Computed values

Within r²SCAN, PdTc$_2$Hf$_3$ (P4/mmm) is found to have a unit cell volume (6 atoms) of 105.0 Å³.